We ran strained cells' stresses (r²SCAN+rVV10) on chalcopyrite MgSiAs2 [I-42d] (temperature: 600, carriers: electrons, doping: 19) and found that its AMSET input longitudinal modulus is 109 GPa.
Measurements on SiC (6H, P63mc) find a defect level above the valence band of 0.24 eV (for Sc, acceptor, thermal ionisation). We ran r²SCAN on Sc on Si's site in 4H-SiC [P63mc] and found that its (0/-) thermodynamic transition level above the valence band edge is 0.23 eV.